Computed values

Calculations on orthorhombic VAsTe in Immm with r2SCAN meta-GGA yield a cell volume of 239.9 Å³ and a number of atoms in the cell of 12.